Ca2Rh3Al (R-3m)
functional: r²SCAN
cell volume V (hexagonal axes, Z = 3): 319.3 Å³

MgSc8In22TcS48 (P1)
functional: r²SCAN
unit cell volume (Z = 1): 1749 Å³
volume per atom: 21.86 Å³